Computed values

When Be3HgTe4 (P-43m, No. 215) is calculated with HSE, the calculated VBM–CBM gap is 1.71 eV.
When Mn2VS4 (P-1, No. 2) is calculated with r²SCAN, the calculated VBM–CBM gap is 0.00 eV.
When CoU2F10·8H2O (P2_1/c, No. 14) is calculated with HSE, the calculated VBM–CBM gap is 3.52 eV.
When Al4NPSbAs (I-4) is calculated with MN15-L, the calculated VBM–CBM gap is 1.17 eV.